Simulation summary

formula, space group, method, result
V(SO₄)₂ (vanadium(IV) sulfate), P1, r2SCAN+U, number of electrons in occupied 3d states per V atom 2.9; barycentre of the filled part of the V 3d band referenced to the valence band edge Ev -3.55 eV; number of electrons in occupied 3p states per S atom 1.2; barycentre of the filled part of the S 3p band referenced to the valence band edge Ev -6.73 eV; number of electrons in occupied 2p states per O atom 4.8; barycentre of the filled part of the O 2p band referenced to the valence band edge Ev -3.61 eV
MgAl6O10, Cm, r²SCAN, number of electrons in occupied 3p states per Al atom 0.7; barycentre of the filled part of the Al 3p band referenced to the valence band edge Ev -5.95 eV; number of electrons in occupied 2p states per O atom 5.2; barycentre of the filled part of the O 2p band referenced to the valence band edge Ev -4.90 eV